BaSi2O5 in Pnma was studied in DFT (r2SCAN), where its root-mean-square displacement of Ba along one axis at 298 K equals 0.093 Å, its root-mean-square displacement of Si along one axis at 298 K equals 0.078 Å and its root-mean-square displacement of O along one axis at 298 K equals 0.106 Å.
Holes in BiTeS in C2/m was studied in HSE06 + SOC, where its thermopower at 300 K for a doping level of 1e+18 cm⁻³ equals -53 uV/K, its thermopower at 300 K for a doping level of 1e+19 cm⁻³ equals -40 uV/K, its thermopower at 300 K for a doping level of 1e+20 cm⁻³ equals 46 uV/K and its thermopower at 300 K for a doping level of 1e+21 cm⁻³ equals 18 uV/K.
Within hybrid DFT (HSE06), GaGeO3 in P21/c (carriers: electrons) is found to have a smallest vertical energy difference, up to 5 eV, between the electron band and the next band near the conduction band edge in HSE06 of 0.00 eV.
Within DFT (r2SCAN), Ni$_{2}$RhPd in I4/mmm, #139 is found to have a Ni-3d N(E$_{F}$) per eV per Ni atom of 1.19, a Rh-4d N(E$_{F}$) per eV per Rh atom of 0.87 and a Pd-4d N(E$_{F}$) per eV per Pd atom of 0.60.
La$_{3}$In$_{2}$Ge$_{4}$ in C2/m, #12 was studied in WC, where its average DOS within approximately ±0.2 eV of the Fermi level equals 0.449 states/eV per atom.
C6H7N5O4S in P-1 was studied in r2SCAN+rVV10, where its computed energy gap equals 3.27 eV.
Within DFT (r2SCAN), Cr$_{3}$Se$_{3}$S in Cm, #8 is found to have a computed full band gap of the gapped spin channel of 1.57 eV.
LaCu$_{2}$Ga$_{5}$(121) surface in Immm, #71 was studied in DFT (r2SCAN), where its surface energy γ equals 0.92 J/m².
LiTl$_{2}$RhBr$_{6}$ in P$\bar{3}$m1, #164 was studied in r2SCAN+rVV10 (remark: without LO-TO splitting), where its highest Γ-point phonon frequency equals 313 cm^-1.
HfFe$_{2}$O in Cmmm, #65 (parallel spins) was studied in hybrid DFT (HSE06), where its maximum local spin moment equals 3.128 μB.
Within DFT (r2SCAN), Co₃ErB₂ in P6/mmm is found to have an interband ε$_{2}$ at 0.5 eV of 42, an interband ε$_{2}$ at 0.75 eV of 40, an interband ε$_{2}$ at 1 eV of 35, an interband ε$_{2}$ at 1.25 eV of 28, an interband ε$_{2}$ at 1.5 eV of 26 and an interband ε$_{2}$ at 2 eV of 19.
Li$_{4}$TaNb$_{3}$O$_{12}$ in R3, #146 was studied in DFT (r2SCAN), where its shortest Nb–O bond length equals 1.88 Å, its shortest Ta–O bond length equals 1.89 Å and its shortest Li–O bond length equals 2.04 Å.